crystal & space group & theory & result \\
\hline
MnCoSb & Fm-3m, cubic & r2SCAN & abs(m$_{spin}$) on Co (SOC) 0.87 μ_B; total m$_{s}$ (with SOC) 3.65 μB per formula unit \\
AgCrTeF$_{2}$ & P4/mmm, tetragonal & r2SCAN & abs(m$_{spin}$) on Cr (SOC) 2.78 μ_B \\